DFT results

We ran HSE06 + spin-orbit coupling on negative charge carriers (e⁻) in Ag2ZnSnTeS3 (Cm) and found that its thermoelectric power at 900 K and a carrier density of 1e+18 cm⁻³ is -400 μV K⁻¹, its thermoelectric power at 900 K and a carrier density of 1e+19 cm⁻³ is -232 μV K⁻¹ and its thermoelectric power at 900 K and a carrier density of 1e+20 cm⁻³ is -108 μV K⁻¹.

We ran r²SCAN + spin-orbit coupling on positive charge carriers (holes) in zinc tetracyanonickelate (P42/mcm) (remark: The holes are so heavy that they may hop rather than move in bands, which the calculation assumes) and found that its largest ratio of power factor to scattering time at 300 K is 2.1 ×10¹⁰ W/(m K² s), its largest ratio of power factor to scattering time at 600 K is 1.2 ×10¹⁰ W/(m K² s) and its largest ratio of power factor to scattering time at 900 K is 0.85 ×10¹⁰ W/(m K² s).

We ran r²SCAN+rVV10 on UHSe2 (R3m) and found that its calculated energy gap is 0.27 eV.

When Fe2AuPdNi4 (P4/mmm) is calculated with LDA, the wavenumber of the lowest-lying optical phonon at the Brillouin zone centre (negative if imaginary) is 113.2 cm^-1.

When NaTl3Ce2Se6 (C2/m) is calculated with r²SCAN+rVV10, the calculated energy gap is 0.63 eV.

We ran LDA on a (110)-cut slab of Ga2PAs (thickness of about 10 Å, with substitution of the outermost As by N) (remark: doubtful: the gap is so narrow that the bands may be crossed or inverted) and found that its calculated energy gap is 0.13 eV.

When CeBiNSe2 (P4/nmm) is calculated with HSE, the calculated energy gap is 1.03 eV.

When a neutral Au vacancy defect (Vac_Au) (site 2 of 2) in MnAu2 (Pnma) (24-atom supercell) is calculated with r²SCAN, the DOS near EF (about ±0.4 eV) is 0.388 states/eV per atom, the spin polarization P close to the Fermi level is 0.07 %, the total spin moment per cell is 0.167 μB and the largest local spin magnetic moment μ_spin is 4.420 μB.

When CsCoVF6 (P-1) is calculated with r²SCAN+U, the formation energy relative to the convex hull is 0.0 meV per atom and the density ρ is 4.14 g/cm³.

When Ag2B2SeS3 (C2) is calculated with r²SCAN, the principal EFG component Vzz at the Se site is -25.6 ×10²¹ V/m² and the Se-site field-gradient asymmetry parameter is 0.92.

When Fr2GeP2 (Ibam) is calculated with r²SCAN+rVV10, the electron effective mass is 0.71 mₑ.

We ran r²SCAN with HSE06 band edges on a Ga dopant on a Be site (Ga_Be) in wurtzite beryllium oxide (P63mc) (at the chemical potential limit most favorable to the defect) and found that its defect formation energy ΔHD,q (q = +1, EF = EV) is -2.63 eV, its defect formation energy ΔHD,q (q = 0, EF = EV) is 4.56 eV, its defect formation energy ΔHD,q (q = -1, EF = EV) is 11.51 eV, its defect formation energy ΔHD,q (q = -2, EF = EV) is 20.61 eV and its defect formation energy ΔHD,q (q = -3, EF = EV) is 29.16 eV.

When Sc2Fe2C3 (C2/m) is calculated with r²SCAN, the resistivity × MFP, worst axis is 60.9 ×10⁻¹⁶ Ω m².

When the Sc4Te4Se(3 1 -2) surface (C2/m) (Sc termination above Sc2Te4Se) is calculated with r²SCAN+rVV10, the vertical relaxation of surface scandium (negative towards the centre of the slab) is -0.31 Å.

We ran HSE on Ni2Cr2Ge2O9 (P-3c1) and found that its enthalpy of formation is -1.84 eV/atom.

When the InCrO4(1 1 2) surface (Cmcm) (O termination above O, O, O and Cr, from the bulk band edges) is calculated with r²SCAN+U, the surface electron affinity (EA) is 5.61 eV.

When La2Ni3CuSb4 (P-4m2) is calculated with r²SCAN, the density of states at the Fermi energy is 0.31 per eV per atom.

We ran Boltzmann equation in r²SCAN on Na2TaNbO4 (P-6m2) (temperature: 300) and found that its Tr(κL)/3 at 300 K from DFT (r2SCAN) and the Boltzmann transport equation is 31.17 W m⁻¹ K⁻¹, its minimum over directions of the r2SCAN lattice thermal conductivity (LTC) at 300 K is 3.93 W m⁻¹ K⁻¹, its lattice thermal conductivity anisotropy κ_max/κ_min at 300 K (r2SCAN) is 11.4, its mode-averaged phonon linewidth normalized by frequency at 300 K with the r2SCAN meta-GGA is 0.9 % and its off-diagonal fraction κOD/κL at 300 K (BTE, r2SCAN) is 0.00 %.

When Sc4SbTe3 (I4/mmm) is calculated with r²SCAN+rVV10, the principal EFG component Vzz at the Sb site is -4.59 ×10²¹ V/m², the Sb-site field-gradient asymmetry parameter is 0.00, the unsigned quadrupole coupling constant (QCC) of Sb is 60.3 MHz and the highest nuclear quadrupole resonance frequency of antimony is 18.1 MHz.

When C13H21NO2S2 (P21) is calculated with r²SCAN+rVV10 shifted to the HSE06 gap, the optical absorption edge at 1 μm⁻¹ (direct transitions only) is 5.09 eV, the calculated E_onset − Eg is 0.05 eV, the optical absorption edge at 10 μm⁻¹ (direct transitions only) is 5.09 eV, the direct absorption coefficient at 589 nm is 0.00 per μm and the ideal solar cell efficiency η (thickness L = 0.5 μm, direct absorption) is 0.0 %.

We ran r²SCAN on Sr3Pd2Sn3 (C2/m) and found that its CIE L* is 78, its colour parameter a* is -3, its CIELAB b* is 9 and its C* (CIELAB color) is 10.

When BeHgZn2S4 (R3m) is calculated with HSE, the lattice parameter a is 3.801 Å, the lattice parameter c is 38.06 Å, the density ρ is 4.902 g/cm³, the ⟨dNN⟩ is 2.275 Å and the shortest interatomic distance d_min is 2.072 Å.

When La4SiO2 (Cmcm) is calculated with r²SCAN, the mean atomic volume is 22.7 Å³ per atom.

When CsNa2SbSeS3 (Cm) is calculated with PET-OMat-S (machine-learned potential), the bulk elastic modulus is 17 GPa.

We ran r²SCAN on high-pressure uranium trioxide (calculated at 600 K) and found that its median free path of the heat carriers is 7.3 nm, its median velocity of the phonons responsible for heat conduction is 2.1 km s⁻¹ and its median τ of heat-carrying phonons is 3.2 ps.

When Pd5Se (C2/m) is calculated with r²SCAN, the calculated energy gap is 0.00 eV.

Experimentally, Tb2Ti2O7 (Fd-3m) has a density of 6700 kg/m³. We ran r²SCAN on pyrochlore terbium titanate (remark: 4f levels left out) and found that its formation energy relative to the convex hull is 16 meV per atom and its density ρ is 6.74 g/cm³.

We ran r²SCAN+rVV10 on C11H17NO3 (P1) and found that its elastic constant C11 is 21.9 GPa, its elastic constant C12 is 3.8 GPa, its elastic constant C13 is 8.5 GPa, its elastic constant C22 is 18.5 GPa, its elastic constant C23 is 7.2 GPa and its elastic constant C33 is 28.4 GPa.

When CaCo9Si4 (I4/mcm) is calculated with r²SCAN, the m(Ca) is -0.06 μB and the m(Si) is -0.05 μB.

When La2AuGe (P4/mmm) is calculated with r²SCAN+SOC (remark: doubtful: it includes the strain energy of another functional's geometry), the enthalpy of formation is -0.82 eV/atom.

When La2NiAuZn (P21/m) is calculated with r²SCAN, the elastic constant C44 is 21.2 GPa, the elastic constant C55 is 18.0 GPa, the elastic constant C66 is 6.5 GPa, the elastic constant C15 is 0.9 GPa, the elastic constant C25 is 6.0 GPa and the elastic constant C35 is 10.3 GPa.

We ran r²SCAN on ZrNi2Ga3 (P6/mmm) and found that its unsigned quadrupole coupling constant (QCC) of Ni is 2.39 MHz, its highest nuclear quadrupole resonance frequency of nickel is 1.20 MHz, its principal EFG component Vzz at the Ga site is -6.73 ×10²¹ V/m², its Ga-site field-gradient asymmetry parameter is 0.35, its unsigned quadrupole coupling constant (QCC) of Ga is 27.8 MHz and its highest nuclear quadrupole resonance frequency of gallium is 14.2 MHz.